Simulation summary

When Li2BaBe4O6 [P4/ncc] is calculated with r2SCAN, the volume is 9 Å³/atom.
We ran SevenNet-0 (machine-learned potential) on Sr$_{2}$CuO$_{2}$Se [P4/mmm, tetragonal] and found that its volume is 18 Å³/atom.
When ZnCr(BO3)2 [R-3] is calculated with r2SCAN+U, the volume is 9 Å³/atom.
When CuSn$_{2}$Sb$_{3}$ [Cc, monoclinic] is calculated with r2SCAN+rVV10, the volume is 31 Å³/atom.